DFT results

At the GFN1-xTB (tight binding) level, Ga4P3Bi [I-42m] shows a cell volume V of 411.5 Å³ and a number of formula units Z of 2.

According to r²SCAN, Nb6CN5 [P-6m2] has a cell volume V of 131.5 Å³, a number of formula units Z of 1 and a volume per atom of 10.96 Å³.

According to r2SCAN+U, ZnMnO3 [Pnma] has a cell volume V of 184.2 Å³, a number of atoms in the cell of 20 and a volume per atom of 9.210 Å³.

At the PET-OMAD-S+D3(BJ) (machine-learned potential) level, wurtz-stannite Ag2CdSiS4 shows a cell volume V (16 atoms) of 332.5 Å³.

At the PET-OMat-S (machine-learned potential) level, NbCo2Pt [P4/mmm] shows a cell volume V (Z = 1) of 53.67 Å³.

According to PET-OMat-S (machine-learned potential), Mg4Hf3ZrRh4Ga4 [P-43m] has a cell volume V (16 atoms) of 273.9 Å³.

According to PBEsol, Zr4CN [I-4m2] has a cell volume V (Z = 2) of 197.5 Å³.

At the r2SCAN+D3(BJ) level, Zr4RuRh3 [Amm2] shows a cell volume V (Z = 2) of 282.4 Å³.

At the r2SCAN+rVV10 level, AlSe [P63/mmc] shows a cell volume V of 200.3 Å³ and a number of atoms in the cell of 8.

At the r²SCAN level, Ba3NiTe4 [P21/c] shows a cell volume V of 2456 Å³ and a number of atoms in the cell of 64.

According to r²SCAN, KSCN [Pbcm] has a cell volume V of 335.5 Å³ and a number of formula units Z of 4.

According to rev-vdW-DF2, LaHfPt2Ge2 [P-3m1] has a cell volume V of 119.6 Å³, a number of atoms in the cell of 6 and a volume per atom of 19.94 Å³.

At the PET-OMat-S (machine-learned potential) level, Ti3VC2N2 [R-3m] shows a cell volume V (hexagonal axes, 24 atoms) of 232.1 Å³.

According to r²SCAN, double perovskite NaNd2IrO6 has a cell volume V (20 atoms) of 258.8 Å³.

At the PET-OMat-S (machine-learned potential) level, CrSb2 [Fdd2] shows a cell volume V of 569.5 Å³ and a number of formula units Z of 8.

According to PBEsol, Ni2AgSn4 [R-3m] has a cell volume V (hexagonal axes) of 408.7 Å³, a number of atoms in the cell of 21 and a volume per atom of 19.46 Å³.

According to r²SCAN, BaZrO3 [I4/mcm] has a cell volume V of 297.4 Å³ and a number of atoms in the cell of 20.

At the r²SCAN level, Zr3HfO8 [I-42m] shows a cell volume V of 270.0 Å³, a number of formula units Z of 2 and a volume per atom of 11.25 Å³.

According to PBE, TaNb3Sb4 [Pmm2] has a cell volume V of 171.4 Å³ and a number of formula units Z of 1.

According to SevenNet-0 (machine-learned potential), TaV3Ir2Co4 [Cmmm] has a cell volume V (Z = 4) of 515.9 Å³.

At the r²SCAN level, TiMoN2 [P-3m1] shows a cell volume V of 39.34 Å³ and a number of atoms in the cell of 4.

According to PBE, AgCuNiAl [F-43m] has a cell volume V of 218.2 Å³ and a number of formula units Z of 4.

At the HSE06 level, Ba2Hf7O16 [R-3] shows a cell volume V (hexagonal axes, Z = 3) of 969.0 Å³.

According to r2SCAN+rVV10, KNaSnSb2 [I-4m2] has a cell volume V (10 atoms) of 322.7 Å³ and a volume per atom of 32.27 Å³.